* jacobsite (MnFe2O4): r2SCAN Curie transition temperature 668 K, molecular-field ordering temperature 879 K, θCW -1000 K, spin-wave bandwidth 147 meV, spin wave stiffness parameter Dsw 514 meV Å², exchange stiffness 13 pJ/m; vs measured: Curie temperature 300 °C, or 573 K (polycrystal), Curie-Weiss temperature 580 K (spinel, polycrystal, magnetic susceptibility)
* Mg6CrVO8 (P4/mmm): r2SCAN Curie transition temperature 433 K, molecular-field ordering temperature 963 K, θCW -82 K, spin-wave bandwidth 262 meV
* Ca2GaMoO6 (P21/c): r²SCAN+U Curie transition temperature 15 K, molecular-field ordering temperature 20 K, θCW 20 K, spin-wave bandwidth 17 meV, spin wave stiffness parameter Dsw 46 meV Å², exchange stiffness 0.16 pJ/m
* La10Ga3Ge3 (P-62m): r2SCAN Curie transition temperature 7.5 K, molecular-field ordering temperature 14 K, θCW 14 K, spin-wave bandwidth 41 meV
* Cr3Ti(PO4)6 (P1): r²SCAN+U Curie transition temperature 186 K, molecular-field ordering temperature 286 K, θCW 251 K, spin-wave bandwidth 224 meV, spin wave stiffness parameter Dsw 428 meV Å², exchange stiffness 1.6 pJ/m
* Sr2PtRuO6 (C2/m): r2SCAN Curie transition temperature 93 K, molecular-field ordering temperature 203 K, θCW -90 K, spin-wave bandwidth 208 meV
* TiVRhGa (F-43m): r2SCAN Curie transition temperature 618 K, molecular-field ordering temperature 800 K, θCW 759 K, spin wave stiffness parameter Dsw 452 meV Å², exchange stiffness 9.4 pJ/m
* kappa-carbide Co3AlC: r2SCAN Curie transition temperature 339 K, molecular-field ordering temperature 446 K, θCW 446 K, spin-wave bandwidth 465 meV
* Na2Cr2SbS6 (C2/m): r2SCAN Curie transition temperature 519 K, molecular-field ordering temperature 908 K, θCW 908 K, spin-wave bandwidth 286 meV, spin wave stiffness parameter Dsw 193 meV Å², exchange stiffness 1.7 pJ/m